DFT results

- TlCu2S2 in I4/mmm: r²SCAN shear modulus 19.4 GPa, Young's modulus 51.1 GPa, Poisson ratio 0.32, density 6.83 g/cm³, hydrostatic bulk modulus 46.7 GPa, universal anisotropy index 0.51
- Sr₂Au₂Zn in No. 71: r²SCAN unscreened plasma energy of free electrons 4.30 eV, least unscreened plasma energy over polarisations 3.58 eV, lowest plasmon 4.22 eV, width of clear window above plasmon 0.00 eV, plasmonic quality −ε1/ε2 at 633 nm 1.4, sunlight absorbed by an opaque piece 32 %
- AgBi₂F₁₂ in No. 2: r²SCAN+rVV10 bulk modulus 24 GPa
- V6GaSb in Pm-3: r²SCAN volume 14 Å³ per atom
- SrCdGe in No. 62, n-type carriers: HSE06 + SOC highest power factor over relaxation time (with a coefficient of at least 100 microvolt per K, 900 K) 52 ×10¹⁰ W/(m K² s)
- TiV₂O₄ in No. 227: the spin-polarised Bethe-Salpeter equation (on G0W0's levels from HSE06) energy of the lowest d-d exciton by the Bethe-Salpeter equation 1.15 eV
- CaMg₄Ag₅ in No. 123: r²SCAN shear modulus 24.4 GPa, Young's modulus 64.8 GPa, Poisson ratio 0.33, density 5.80 g/cm³, hydrostatic bulk modulus 62.1 GPa, universal anisotropy index 3.2
- 1L-ZrS₂/1L-HfNI: HSE06 with r²SCAN's spin-orbit shift computed lower sheet's gap 1.37 eV, computed upper sheet's gap 1.98 eV
- alpha-Zn₂V₂O₇, neutral vanadium vacancy (Vac_V), V-rich limit: r²SCAN unrelaxed formation energy 16.85 eV, change of net moment 1 μB
- half-Heusler TiFeSb: r²SCAN bulk modulus 102 GPa
- RuOBrCl in Imm2: r²SCAN+rVV10 electron mass within layers 0.33 m_e, electron density of states mass 6.2 m_e, effective density of conduction states at 300 K 3.9e+20 per cm³, distance to the next conduction band of its spin 0.01 eV, hole mass 0.59 m_e, hole mass within layers 0.40 m_e
- PaOICl in R3m: r²SCAN+rVV10 layer thickness between outermost nuclei 4.34 Å, layer strain when freed 0.0 %, layer spacing in the crystal 7.53 Å, shortest contact between layers 3.89 Å
- monoclinic CuNb₂O₆ in No. 14, for T = 600 K: r²SCAN lattice thermal conductivity 2.4 W/(m K), isotopically pure lattice thermal conductivity 2.4 W/(m K), lattice thermal conductivity in 100 nm grains 2.1 W/(m K), lattice thermal diffusivity 0.71 mm²/s, isochoric heat capacity 3.34 MJ/(m³ K), heat capacity weighted anharmonic linewidth percent of frequency 4.8
- Sr₂MnHfO₆ in No. 12: r²SCAN+U Curie Weiss temperature -83 K
- Zr₆CrTe₂ in No. 189: r²SCAN + SOC orbital moments (spins along c, Cr) -0.034 μB, orbital moments (spins along [120], Cr) -0.034 μB
- C16H12AgClN2O4S in P-1: r²SCAN+rVV10 electron mass (at 19° from the normal to the ac plane) 3.8 m_e, electron mass (at 9° from [10−1]) 4.9 m_e, electron mass (at 25° from [1−11]) 16 m_e
- La2Ni3AlSi4 in P-4m2: r²SCAN reflectance (450 nm) 46 %, reflectance (550 nm) 46 %, reflectance (633 nm) 47 %, reflectance (650 nm) 48 %
- Ti3Re2FeO in Fd-3m: r²SCAN (remark: the magnetic order is undecided) magnetic moment 0.0 μB per atom
- AgMg₂InSe₄ in No. 8: r²SCAN+rVV10 elastic constant (C44) 13.2 GPa, elastic constant (C55) 15.6 GPa, elastic constant (C66) 11.9 GPa, elastic constant (C15) 5.4 GPa, elastic constant (C25) -0.3 GPa, elastic constant (C35) 1.0 GPa
- C₁₈H₂₀Cl₆N₂Si₂ in No. 2: r²SCAN r2SCAN gap without the coupling 3.28 eV
- Bi₂S₃ in No. 11: r²SCAN hole mass (harmonic mean over directions) 0.763 m_e, median energy of the optical transitions 3.724 eV
- W₃MoAl₄B₄ in No. 38: r²SCAN volume 12 Å³ per atom
- Ir3PdSi4 in Pm: r²SCAN shear modulus 102 GPa, Young's modulus 263 GPa, Poisson ratio 0.29, density 11.5 g/cm³, hydrostatic bulk modulus 207 GPa, universal anisotropy index 0.50
- Na₂InUBr₈ in No. 10: r²SCAN+U shifted to the HSE06 gap computed onset above band gap 0.13 eV, onset of direct absorption at 10 per μm 3.58 eV, direct absorption at 589 nm 0.020 per μm, efficiency of an ideal solar cell 0.5 μm thick by direct absorption 13.3 %
- Rb₂Na₃ReO₆ in No. 12, rubidium vacancy (VRb): r²SCAN with HSE06 band edges transition level above valence band (+3/+2) 0.39 eV, transition level below conduction band (+3/+2) 3.15 eV, transition level above valence band (+2/+1) 0.79 eV, transition level below conduction band (+2/+1) 2.75 eV, transition level above valence band (0/-1) 1.52 eV, transition level below conduction band (0/-1) 2.02 eV
- LuInO3 in Pnma: r²SCAN energy above hull 77 meV/atom, cohesive energy 5.83 eV/atom, density 8.90 g/cm³; vs expt.: LuInO3 (P63cm): density = 8.3 g/cm³
- Cu2Al2Se3S in C2, Si on Al's site: r²SCAN with HSE06 band edges (remark: further charges may be stable) transition level above valence band (+1/-1) 1.91 eV, transition level below conduction band (+1/-1) 0.56 eV
- SnSi₂ in No. 141: r²SCAN density 3.938 g/cm³, mean distance to the nearest neighbour 2.465 Å, lattice constant a 4.096 Å, lattice constant c 17.58 Å, mean distance from the Sn site to its 4 nearest neighbours 2.576 Å
- SrY₄Ag₅ in No. 123: r²SCAN plasma frequency 4.13 eV, rms Fermi velocity 5.16 ×10⁵ m/s, resistivity times mean free path 15.4 ×10⁻¹⁶ Ω m², lowest plasma frequency 3.10 eV, highest plasma frequency 4.56 eV, resistivity times mean free path along best axis 12.9 ×10⁻¹⁶ Ω m²
- BaSr3Sn2 in Pmc21: r²SCAN elastic constant (C11) 49.6 GPa, elastic constant (C12) 21.6 GPa, elastic constant (C13) 16.2 GPa, elastic constant (C22) 48.4 GPa, elastic constant (C23) 15.6 GPa, elastic constant (C33) 37.4 GPa
- majindeite (Mg₂Mo₃O₈), molybdenum vacancy (VMo), in the growth regime where the defect forms most readily: r²SCAN with HSE06 band edges (remark: further charges may be stable) formation energy with Fermi level at valence band top (charge 0) 2.70 eV
- Li₂CdGeSe₄ in No. 121: r²SCAN (remark: without LO-TO splitting) highest zone-center phonon 285 cm⁻¹